First-principles data

- tetragonal ZrPd$_2$Pt (space group No. 123): r²SCAN shear modulus 93.3 GPa, modulus of elasticity 243 GPa, lateral contraction ratio ν 0.30, calculated density 12.9 g/cm3, bulk modulus −V(∂P/∂V) 205 GPa, universal anisotropy factor A$_U$ 0.25
- orthorhombic W$_2$Ni$_3$Si (space group No. 38): r²SCAN total spin magnetic moment with spin-orbit coupling 0.41 μB per formula unit
- monoclinic Ba$_2$SiP$_2$ (space group No. 14): r2SCAN+rVV10 ΔE$_{hull}$ 0.0 meV/atom, cohesive energy 4.39 eV per atom, calculated density 4.20 g/cm3
- tetragonal Th$_2$Hg (space group No. 140): r2SCAN+rVV10 net magnetization 0.00 Bohr magnetons per atom
- Sc5As4Te (space group R-3m): r²SCAN shear modulus 58 GPa, modulus of elasticity 141 GPa
- orthorhombic Ba$_2$MnGaSe$_5$ (space group No. 36): r2SCAN+rVV10 D(E$_F$) 0.26 per eV per atom
- monoclinic CaAg$_2$Ga$_4$ (space group No. 12): r²SCAN reflection dip wavelength λ$_{dip}$ 510 nm, reflectivity at the dip wavelength 65 %
- hexagonal FrIrO$_3$ (space group No. 194): r²SCAN electronic density of states N(E$_F$) with SO coupling 0.53 per eV per atom
- orthorhombic Ba(O$_2$)$_3$ (space group No. 61): r²SCAN shortest O–O bond length 1.26 Å, nearest-neighbour bond length d(Ba–O) 2.68 Å
- Ba2RhTaO6 (space group P63/mmc), at 600 K: r²SCAN median phonon MFP for thermal transport 17 nm, median group speed of heat-conducting phonon modes 2.8 km/s, median lifetime of the phonons responsible for heat conduction 5.6 ps
- orthorhombic YMoN$_3$ (space group No. 26): r²SCAN rms displacement u$_{rms}$ of Y along [100] at T = 298 K 0.066 Å, rms vibrational amplitude of Y in the b direction at 298 K 0.071 Å, root-mean-square displacement of yttrium along the c axis at 298 K 0.073 Å, rms displacement u$_{rms}$ of Mo along [100] at T = 298 K 0.052 Å, rms vibrational amplitude of Mo in the b direction at 298 K 0.056 Å, root-mean-square displacement of molybdenum along the c axis at 298 K 0.075 Å
- cubic RhBiS (space group No. 198): LDA computed band gap 0.40 eV
- Mg2Pt2In (space group P4/mbm): r²SCAN D(E$_F$) 0.24 per eV per atom
- tetragonal Pd$_5$AgBi$_2$ (space group No. 139): r²SCAN computed energy gap including spin-orbit interaction 0.00 eV
- hexagonal ZnMoN$_2$ (space group No. 194), positive charge carriers (holes): HSE06 + spin-orbit coupling S at carrier concentration 1e+18 cm⁻³ and T = 600 K 536 μV K⁻¹, S at carrier concentration 1e+19 cm⁻³ and T = 600 K 339 μV K⁻¹, S at carrier concentration 1e+20 cm⁻³ and T = 600 K 159 μV K⁻¹, S at carrier concentration 1e+21 cm⁻³ and T = 600 K 43 μV K⁻¹
- rhombohedral CsGdPo$_2$ (space group No. 166): r2SCAN+rVV10 formation energy from the elements -1.38 eV per atom